Q: What does r2SCAN+rVV10 give for tetragonal Ga3Rb (I-4m2, no. 119)?
A: The total spin moment is 0.00 μB per formula unit.

Task: estimate the r2SCAN result for orthorhombic NiYZn4 (Cccm, no. 66).
Answer: total spin moment 0.00 μB per formula unit

Task: estimate the r2SCAN result for Rb5KMo2Se8 (P-42m) (remark: another spin order may be lower).
Answer: total spin moment 2.00 μB per formula unit

Task: estimate the r2SCAN result for tetragonal CoPd2Sc3 (P4/mmm, no. 123).
Answer: total spin moment 0.00 μB per formula unit

Task: estimate the r2SCAN result for hexagonal CuScSi (P-62m, no. 189).
Answer: total spin moment 0.00 μB per formula unit

Q: What does OFR2 give for L10 FeNi (P4/mmm)?
A: The total spin moment is 3.3 μB per formula unit.

Task: estimate the r2SCAN result for hexagonal MgNiP (P6_3/mmc, no. 194).
Answer: total spin moment 0.00 μB per formula unit

Q: What does r2SCAN+D4 give for monoclinic Br3C2NS2 (P2_1/m, no. 11)?
A: The total spin moment is 0.00 μB per formula unit.

Q: What does r2SCAN+rVV10 give for Pb8Tb18MnI18 (Cm) (remark: 4f moments left out)?
A: The total spin moment is 0.00 μB per formula unit.

Q: What does r2SCAN+U give for monoclinic Cu3K2Mn3O12 (P2, no. 3) (remark: the magnetic order is undecided)?
A: The total spin moment is 4.0 μB per formula unit.

Task: estimate the r2SCAN result for orthorhombic BCrO4Sn (Pnma, no. 62).
Answer: total spin moment 0.00 μB per formula unit

Task: estimate the PBEsol result for full-Heusler Co2GeMn.
Answer: total spin moment 5.0 μB per formula unit

Q: What does r2SCAN give for Sc4Sb2O (I4/mmm)?
A: The total spin moment is 0.00 μB per formula unit.

Q: What does HSE06 give for trigonal BaCo2F6 (P-31m, no. 162)?
A: The total spin moment is 6.00 μB per formula unit.

Task: estimate the r2SCAN+U result for tetragonal Cl2Cs3F5Mn2 (I4/mmm, no. 139).
Answer: total spin moment 0.00 μB per formula unit

Q: What does PBEsol give for tetragonal InMnRh2 (P4/mmm, no. 123)?
A: The total spin moment is 4.28 μB per formula unit.